PET-OMat-S (machine-learned potential) predicts that HfTiIr2 (space group Imma) has a unit-cell volume of 262.0 Å³ and a number of formula units Z of 4.
r2SCAN predicts that Bi1 F1 Sr1 Zn1 (space group P4/nmm) has a unit-cell volume of 182.3 Å³ and a number of formula units Z of 2.
r2SCAN predicts that L10 ZnPt (space group P4/mmm) has a unit-cell volume (2 atoms) of 28.47 Å³ and a volume per atom of 14.23 Å³.
PBEsol predicts that beryllium telluride (BeTe) (space group F$\bar{4}$3m) has a unit-cell volume (8 atoms) of 176.8 Å³ and a volume per atom of 22.10 Å³.